Calculated properties

Formula & Symmetry & Theory & Remark & Result \\
\hline
Tl$_{2}$CdSe$_{2}$ & P$\bar{4}$m2 & r²SCAN+rVV10 & - & cell volume 143.6 Å³; number of atoms in the cell 5 \\
LaScNi2Bi2 & P-4m2 & DFT (r2SCAN) & - & cell volume (Z = 1) 136.5 Å³ \\
MgCo$_{3}$Al$_{2}$ & P4/mmm & DFT (r2SCAN) & - & cell volume 71.41 Å³; number of atoms in the cell 6 \\
Ti$_{2}$CuAl & Pmmm & DFT (PBE) & - & cell volume 61.18 Å³; number of formula units Z 1; volume per atom 15.29 Å³ \\
TiVO3 & R3c & DFT (r2SCAN) & - & cell volume (hexagonal axes, Z = 6) 306.6 Å³; volume per atom 10.22 Å³ \\
CsTaS3 & P63mc & DFT (r2SCAN) & - & cell volume (10 atoms) 287.7 Å³ \\
MgZn$_{5}$STe$_{3}$Se$_{2}$ & Pm & DFT (PBEsol) & - & cell volume 302.2 Å³; number of formula units Z 1 \\
D022 tantalum trialuminide & - & DFT (r2SCAN) & - & cell volume 125.1 Å³; number of atoms in the cell 8 \\
Ni$_{3}$Ga$_{3}$Si$_{4}$ & Im$\bar{3}$m & DFT (r2SCAN) & - & cell volume 539.6 Å³; number of formula units Z 4; volume per atom 13.49 Å³ \\
CsCl-type CaHg & Pm-3m & DFT (r2SCAN) & - & cell volume 53.54 Å³; number of atoms in the cell 2 \\
Pt$_{2}$GeSi & Pmn2$_{1}$ & DFT (PBEsol) & - & cell volume 124.2 Å³; number of formula units Z 2 \\
CaO·H$_{2}$O & Pnma & DFT (PBE) & - & cell volume 188.2 Å³; number of formula units Z 4 \\
beta-cristobalite-type germanium dioxide & I$\bar{4}$2d & Hartree-Fock & - & cell volume (Z = 4) 209.3 Å³ \\
ordered InAs$_{0.5}$Sb$_{0.5}$ & Cm & vdW-DF-cx & - & cell volume 515.5 Å³; number of atoms in the cell 16 \\
Co$_{5}$Ge$_{3}$ & Cmmm & DFT (PBEsol) & - & cell volume (16 atoms) 180.2 Å³ \\
Na$_{2}$PdO$_{3}$ & C2/m & DFT (LDA) & - & cell volume (24 atoms) 253.8 Å³ \\
Ga$_{4}$InAlSeS$_{5}$ & Cm, no. 8 & HSE06+D3 & - & cell volume (Z = 2) 563.2 Å³; volume per atom 23.47 Å³ \\
K$_{2}$CaSnO$_{4}$ & I$\bar{4}$ & DFT (r2SCAN) & - & cell volume (Z = 2) 303.8 Å³ \\
YGaN$_{2}$ & I$\bar{4}$2d & PET-OMAD-S (machine-learned potential) & - & cell volume (16 atoms) 209.4 Å³ \\
SnGeSi & Imma & DFT (r2SCAN) & - & cell volume 307.3 Å³; number of atoms in the cell 12 \\
NaWO2N & I4cm & r²SCAN+rVV10 & - & cell volume (20 atoms) 235.4 Å³; volume per atom 11.77 Å³ \\
Na$_{2}$ZnSiO$_{4}$ (sodium zinc orthosilicate) & I$\bar{4}$2m & DFT (r2SCAN) & - & cell volume (Z = 2) 195.8 Å³ \\
Cd2AuZn3 & R-3m & SevenNet-l3i5 (machine-learned potential) & - & cell volume (hexagonal axes, 18 atoms) 321.5 Å³ \\
In$_{4}$GaP$_{4}$As & I$\bar{4}$m2 & GFN1-xTB (tight binding) & - & cell volume 515.6 Å³; number of formula units Z 2 \\
Na$_{2}$HgBi & Cmcm & BEEF-vdW & doubtful: it relaxed to a cell whose proportions differ from the given one's by over 8% & cell volume 492.4 Å³; number of atoms in the cell 16 \\
Sc2SbS & Pnma & PET-MAD-S 1.6 (machine-learned potential) & - & cell volume (16 atoms) 352.4 Å³ \\
Li$_{3}$SbS$_{4}$ (lithium thioantimonate) & I$\bar{4}$2m & DFT (r2SCAN) & - & cell volume 348.7 Å³; number of atoms in the cell 16; volume per atom 21.80 Å³ \\
ordered PbZr$_{0.5}$Ti$_{0.5}$O$_{3}$ & Pmm2 & SevenNet-l3i5 (machine-learned potential) & - & cell volume 144.7 Å³; number of atoms in the cell 10; volume per atom 14.47 Å³ \\
Ta$_{2}$AlC MAX phase & - & DFT (PBEsol) & - & cell volume 112.9 Å³; number of formula units Z 2 \\
Pd3Ni & C2/c & EAM (force field) & - & cell volume 224.2 Å³; number of atoms in the cell 16 \\
Sc$_{2}$SiSe & Cmcm & DFT (PBEsol) & - & cell volume (16 atoms) 297.8 Å³ \\
Rh$_{2}$Hg$_{2}$B & Cmcm & DFT (r2SCAN) & - & cell volume (60 atoms) 900.0 Å³ \\